First-principles data

- monoclinic AgNaCsBr$_3$ in P2$_1$/m, #11: r2SCAN+rVV10 electron effective mass m* 0.54 mₑ
- monoclinic Mn$_2$F$_7$ in C2/m, #12: r2SCAN+U conduction-band effective mass at 2° from the normal to the (001) plane 25 mₑ, conduction-band effective mass normal to that direction 1.5 mₑ
- VN(100)/cubic TaN(100) stack: r2SCAN+rVV10 work of separation 1.85 J/m², smallest cross-interface atomic separation 2.02 Å, work function of VN minus that of TaN 0.77 eV
- Tl2In3GaI6 in C2/m: r2SCAN+rVV10 Tl-site V$_{zz}$ 1.57 ×10²¹ V/m², asymmetry parameter η of the Tl EFG tensor 0.48, Ga-site V$_{zz}$ -1.15 ×10²¹ V/m², asymmetry parameter η of the Ga EFG tensor 0.23, magnitude of e²qQ/h at the Ga site 4.76 MHz, highest Ga NQR frequency 2.40 MHz
- rhombohedral Ca$_2$SCl$_2$ in R-3m, #166: rev-vdW-DF2 (remark: without LO-TO splitting) maximum zone-center phonon frequency (no LO-TO splitting) 290 1/cm
- orthorhombic CdPt$_2$Si in Pmmn, #59: r²SCAN hyperbolic bandwidth 0.00 eV, ⟨ε$_2$^inter⟩ (800–2500 nm) 23
- orthorhombic HgAu$_2$ in Cmcm, #63: r2SCAN+D4 ρ 16.55 g/cm³, E$_{hull}$ (compound itself excluded from the hull) 42 meV/atom, DOS(E$_F$) 0.30 per eV per atom
- CsRb2Sn2F7 in C2/m: r2SCAN shifted to the HSE06 gap long-wavelength index of refraction 1.60, high-frequency relative permittivity 2.55, real refractive index (589 nm) 1.63, birefringence Δn at long wavelengths 0.040, optical anisotropy Δn (589 nm) 0.049, Abbe no. 25
- triclinic CaSi$_2$O$_5$, Al replacing Si, position 1a, x/a = 0, y/b = 0, z/c = 0: HSE (remark: further charges may be stable) (0/1-) charge transition level above the VBM 0.80 eV, (0/1-) charge transition level below the CBM 6.13 eV
- LaOSe in Cmce: HSE06+D3 (remark: without LO-TO splitting) maximum zone-center phonon frequency (no LO-TO splitting) 504 1/cm
- orthorhombic In$_2$Au$_8$Cu in Immm, #71: r²SCAN average Bader charge of Cu 0.41 e, average Bader charge of Au -0.28 e, average Bader charge of In 0.89 e
- RbRa2Ni2F9 in R3m: r2SCAN+U magnetic moment per atom 0.0 Bohr magnetons per atom
- BiITe/WSi$_2$N$_4$ heterobilayer: r2SCAN+rVV10 with HSE06 band edges E$_c$(BiITe) - E$_c$(WSi$_2$N$_4$) -1.63 eV
- tetragonal CuHoSb$_2$ in P4/nmm, #129: r²SCAN 5d-projected local density of states at the Fermi level per eV per holmium atom 0.24, 3d-projected local density of states at the Fermi level per eV per copper atom 0.095, 5s-projected local density of states at the Fermi level per eV per antimony atom 0.029, 5p-projected local density of states at the Fermi level per eV per antimony atom 0.36
- cubic GeTe in Fm-3m, neutral Te vacancy, Te-rich: r2SCAN+rVV10 (remark: Another defect let the crystal relax to a form that is 11 meV per atom lower, so the crystal is unstable at 0 K, and these numbers are for the undistorted form) ΔE$_f$ without atomic relaxation 2.59 eV, net magnetic moment change Δμ 0.0 μ_B
- Ag3AsSe4 in I-42m: HSE06 + SOC electron effective mass m* 0.10 mₑ